First-principles data

We ran r²SCAN+rVV10 on triclinic ZnIn2Te3S in P1, No. 1 and found that its heat capacity at constant volume (50 K) is 76.3 J/(mol K), its heat capacity at constant volume (100 K) is 127.4 J/(mol K), its heat capacity at constant volume (200 K) is 158.9 J/(mol K), its heat capacity at constant volume (298 K) is 167.3 J/(mol K), its heat capacity at constant volume (600 K) is 172.9 J/(mol K) and its heat capacity at constant volume (1000 K) is 173.6 J/(mol K).